DFT-PBEsol predicts that monoclinic Ti$_2$NbTe$_4$ (C2/m, No. 12) (biaxial ε$_∥$ = +1.5%, (001) plane) has a maximum distance from Nb to its first-shell neighbors of 3.196 Å and a strain along the (001) plane normal of -0.783 %.